Sr₂AlNbO₆ (strontium aluminum niobate) (Fm3̄m) ((001) in-plane biaxial strain of -3%) was studied in LAK, where its effective mass of electrons equals 0.91 m0.